Calculated properties

1. SrIn6Sn5 (Immm, orthorhombic): r2SCAN meta-GGA electrons per atom (filled shells, In 5s) 1.4, band centre from the Fermi level (filled shells, In 5s) -4.57 eV, electrons per atom (filled shells, In 5p) 1.8, band centre from the Fermi level (filled shells, In 5p) -3.43 eV, electrons per atom (filled shells, Sn 5s) 1.6, band centre from the Fermi level (filled shells, Sn 5s) -6.60 eV
2. RbCoNbSe3 (P2_1/m, monoclinic): r2SCAN meta-GGA electrons per atom (filled shells, Se 4p) 4.7, band centre from the valence band top (filled shells, Se 4p) -3.55 eV
3. HfPdCuAl (F-43m, cubic): r2SCAN meta-GGA electrons per atom (filled shells, Al 3p) 2.6, band centre from the Fermi level (filled shells, Al 3p) -3.20 eV
4. CrMn6SnN2 (P4/mmm, tetragonal): r2SCAN meta-GGA electrons per atom (filled shells, Cr 3d) 4.9, band centre from the Fermi level (filled shells, Cr 3d) -2.41 eV, electrons per atom (filled shells, Mn 3d) 5.6, band centre from the Fermi level (filled shells, Mn 3d) -3.24 eV, electrons per atom (filled shells, Sn 5s) 1.6, band centre from the Fermi level (filled shells, Sn 5s) -8.52 eV
5. full-Heusler Co2MnGe: r2SCAN meta-GGA electrons per atom (filled shells, Co 3d) 8.0, band centre from the Fermi level (filled shells, Co 3d) -1.98 eV, electrons per atom (filled shells, Mn 3d) 5.8, band centre from the Fermi level (filled shells, Mn 3d) -2.41 eV, electrons per atom (filled shells, Ge 4s) 1.4, band centre from the Fermi level (filled shells, Ge 4s) -10.07 eV
6. ZnMnInS4 (Imma, orthorhombic): r2SCAN meta-GGA electrons per atom (filled shells, Zn 3d) 10, band centre from the Fermi level (filled shells, Zn 3d) -7.06 eV, electrons per atom (filled shells, Mn 3d) 5.2, band centre from the Fermi level (filled shells, Mn 3d) -3.54 eV, electrons per atom (filled shells, In 5s) 0.9, band centre from the Fermi level (filled shells, In 5s) -7.11 eV
7. Rb2TiMoN4 (I-4, tetragonal): r2SCAN meta-GGA electrons per atom (filled shells, Rb 4p) 6.0, band centre from the valence band top (filled shells, Rb 4p) -11.01 eV, electrons per atom (filled shells, Ti 3d) 2.3, band centre from the valence band top (filled shells, Ti 3d) -2.62 eV, electrons per atom (filled shells, Mo 4d) 3.8, band centre from the valence band top (filled shells, Mo 4d) -3.76 eV
8. KCr2F12 (P-1, triclinic): r2SCAN+U+rVV10 electrons per atom (filled shells, K 3p) 6.0, band centre from the Fermi level (filled shells, K 3p) -10.09 eV, electrons per atom (filled shells, Cr 3d) 3.6, band centre from the Fermi level (filled shells, Cr 3d) -5.25 eV, electrons per atom (filled shells, F 2p) 5.4, band centre from the Fermi level (filled shells, F 2p) -3.24 eV
9. BaSnF4 (R-3m): r2SCAN meta-GGA electrons per atom (filled shells, Ba 5p) 5.9, band centre from the valence band top (filled shells, Ba 5p) -10.69 eV, electrons per atom (filled shells, Sn 5s) 1.9, band centre from the valence band top (filled shells, Sn 5s) -3.33 eV, electrons per atom (filled shells, Sn 5p) 0.7, band centre from the valence band top (filled shells, Sn 5p) -4.11 eV
10. MnPd2Te3 (C2/m): r2SCAN meta-GGA electrons per atom (filled shells, Te 5p) 4.3, band centre from the Fermi level (filled shells, Te 5p) -3.29 eV
11. LiTlTeSe3 (Cmcm, orthorhombic): r2SCAN+rVV10 electrons per atom (filled shells, Se 4p) 4.6, band centre from the Fermi level (filled shells, Se 4p) -2.12 eV
12. Sn2Bi (Fmmm, orthorhombic): r2SCAN+rVV10 electrons per atom (filled shells, Sn 5s) 1.6, band centre from the Fermi level (filled shells, Sn 5s) -6.83 eV, electrons per atom (filled shells, Sn 5p) 2.4, band centre from the Fermi level (filled shells, Sn 5p) -3.14 eV, electrons per atom (filled shells, Bi 6s) 1.8, band centre from the Fermi level (filled shells, Bi 6s) -10.90 eV